First-principles data

[r2SCAN+U] trigonal Mg1 Mn1 O6 Sb1 (P-31c): average phonon frequency = 381 cm⁻¹, θD (from mean phonon frequency) = 731 K, largest gap in the phonon spectrum = 54 cm⁻¹, vibrational energy at 0 K = 70.8 meV/atom, mass-specific isochoric heat capacity at 298 K = 0.562 J/(g K)